Formula; Space group; Method; Result
trigonal CeMgInCl6; #163; r2SCAN+U; "Mg–Cl nearest-neighbor distance 2.52 Å; Ce–Cl nearest-neighbor distance 2.77 Å; In–Cl nearest-neighbor distance 3.20 Å"
Na4SnCl6; Cmcm; r2SCAN meta-GGA; "Na–Cl nearest-neighbor distance 2.75 Å; Sn–Cl nearest-neighbor distance 2.82 Å"
monoclinic AgTeF5; #15; r2SCAN meta-GGA; "Te–F nearest-neighbor distance 2.03 Å; Ag–F nearest-neighbor distance 2.32 Å"
K2Te3; Pnma; r2SCAN+rVV10; "nearest-neighbour spacing d(Te–Te) 2.85 Å; K–Te nearest-neighbor distance 3.49 Å"
orthorhombic SrMgN; #63; r2SCAN+rVV10; "Mg–N nearest-neighbor distance 2.14 Å; Sr–N nearest-neighbor distance 2.52 Å"
tetragonal ErCo2B2; #139; r2SCAN meta-GGA; "Co–B nearest-neighbor distance 1.98 Å; Er–B nearest-neighbor distance 2.84 Å"
NaMgAsTe3; P21/m; r2SCAN+rVV10; "As–Te nearest-neighbor distance 2.64 Å; Mg–Te nearest-neighbor distance 2.79 Å; Na–Te nearest-neighbor distance 3.11 Å"
YRhPt2; P4/mmm; r2SCAN meta-GGA; "nearest-neighbour spacing d(Pt–Pt) 2.85 Å; Y–Rh nearest-neighbor distance 2.85 Å"